DFT results

SrYAuSe3 (Cmcm); r²SCAN+rVV10 (remark: has imaginary modes); lowest phonon frequency ω_min (imaginary shown as negative): -20 cm^-1; highest lattice vibrational frequency: 217 cm^-1; frequency of the highest longitudinal optical (LO) mode at the Γ point: 217 cm^-1
Cu2VO3(AsO4) (Cm); r²SCAN (remark: has imaginary modes); lowest phonon frequency ω_min (imaginary shown as negative): -54 cm^-1; highest lattice vibrational frequency: 1005 cm^-1; frequency of the highest longitudinal optical (LO) mode at the Γ point: 1005 cm^-1
CuInHfSeS2 (Cmcm); r²SCAN (remark: has imaginary modes); lowest phonon frequency ω_min (imaginary shown as negative): -15 cm^-1; highest lattice vibrational frequency: 310 cm^-1
NbRhP (Pnma); r²SCAN (remark: has imaginary modes); lowest phonon frequency ω_min (imaginary shown as negative): -39 cm^-1; highest lattice vibrational frequency: 394 cm^-1
LaYMo2O8 (I-4); r²SCAN+U (remark: has imaginary modes); lowest phonon frequency ω_min (imaginary shown as negative): -50 cm^-1; highest lattice vibrational frequency: 838 cm^-1; frequency of the highest longitudinal optical (LO) mode at the Γ point: 838 cm^-1
Sr2CrF6 (P42/mnm); r²SCAN+U (remark: has imaginary modes); lowest phonon frequency ω_min (imaginary shown as negative): -125 cm^-1; highest lattice vibrational frequency: 476 cm^-1; frequency of the highest longitudinal optical (LO) mode at the Γ point: 475 cm^-1
Ti7Sn3O20 (Cmmm); r²SCAN (remark: has imaginary modes); lowest phonon frequency ω_min (imaginary shown as negative): -81 cm^-1; highest lattice vibrational frequency: 800 cm^-1
Y2GeWO8 (I-4); r²SCAN (remark: has imaginary modes); lowest phonon frequency ω_min (imaginary shown as negative): -64 cm^-1; highest lattice vibrational frequency: 913 cm^-1
β-BaZr(PO4)2; r²SCAN (remark: has imaginary modes); lowest phonon frequency ω_min (imaginary shown as negative): -58 cm^-1; highest lattice vibrational frequency: 1211 cm^-1; frequency of the highest longitudinal optical (LO) mode at the Γ point: 1210 cm^-1
NaSbS2 (C2/m); r²SCAN (remark: has imaginary modes); lowest phonon frequency ω_min (imaginary shown as negative): -166 cm^-1; highest lattice vibrational frequency: 357 cm^-1; frequency of the highest longitudinal optical (LO) mode at the Γ point: 354 cm^-1
Tl2PdF5 (P4/mmm); r²SCAN (remark: has imaginary modes); lowest phonon frequency ω_min (imaginary shown as negative): -9 cm^-1; highest lattice vibrational frequency: 560 cm^-1; frequency of the highest longitudinal optical (LO) mode at the Γ point: 555 cm^-1
Sr3SnS4 (Pmmm); r²SCAN+rVV10 (remark: has imaginary modes); lowest phonon frequency ω_min (imaginary shown as negative): -136 cm^-1; highest lattice vibrational frequency: 285 cm^-1; frequency of the highest longitudinal optical (LO) mode at the Γ point: 285 cm^-1
In2SeS2 (P-3m1); r²SCAN+rVV10 (remark: has imaginary modes); lowest phonon frequency ω_min (imaginary shown as negative): -55 cm^-1; highest lattice vibrational frequency: 314 cm^-1; frequency of the highest longitudinal optical (LO) mode at the Γ point: 303 cm^-1
MnTi2S6 (C2/m); r²SCAN+rVV10 (remark: has imaginary modes); lowest phonon frequency ω_min (imaginary shown as negative): -56 cm^-1
ordered GeTe0.8Se0.2 (C2/m); r²SCAN+rVV10 (remark: has imaginary modes); lowest phonon frequency ω_min (imaginary shown as negative): -109 cm^-1
cubic double perovskite Ba2GdNbO6; r²SCAN (remark: has imaginary modes); lowest phonon frequency ω_min (imaginary shown as negative): -102 cm^-1; highest lattice vibrational frequency: 808 cm^-1
NaNb3Cl8 (R-3m); r²SCAN (remark: has imaginary modes); lowest phonon frequency ω_min (imaginary shown as negative): -38 cm^-1; highest lattice vibrational frequency: 374 cm^-1; frequency of the highest longitudinal optical (LO) mode at the Γ point: 374 cm^-1
(NH4)2NaCrF6 (Fm-3m); r²SCAN+U (remark: has imaginary modes); lowest phonon frequency ω_min (imaginary shown as negative): -322 cm^-1; highest lattice vibrational frequency: 3523 cm^-1; frequency of the highest longitudinal optical (LO) mode at the Γ point: 3523 cm^-1
La2AgCuO2Se2 (P-4m2); r²SCAN (remark: has imaginary modes); lowest phonon frequency ω_min (imaginary shown as negative): -27 cm^-1; highest lattice vibrational frequency: 532 cm^-1; frequency of the highest longitudinal optical (LO) mode at the Γ point: 532 cm^-1
Ba3NBr3 (C2/m); r²SCAN+rVV10 (remark: has imaginary modes); lowest phonon frequency ω_min (imaginary shown as negative): -17 cm^-1; highest lattice vibrational frequency: 516 cm^-1; frequency of the highest longitudinal optical (LO) mode at the Γ point: 516 cm^-1
Sr2V3O8(OH) (P21/m); r²SCAN+U (remark: has imaginary modes); lowest phonon frequency ω_min (imaginary shown as negative): -26 cm^-1; highest lattice vibrational frequency: 3170 cm^-1; frequency of the highest longitudinal optical (LO) mode at the Γ point: 3170 cm^-1
La6Ti2O5S8 (P21/m); r²SCAN (remark: has imaginary modes); lowest phonon frequency ω_min (imaginary shown as negative): -292 cm^-1; highest lattice vibrational frequency: 731 cm^-1; frequency of the highest longitudinal optical (LO) mode at the Γ point: 720 cm^-1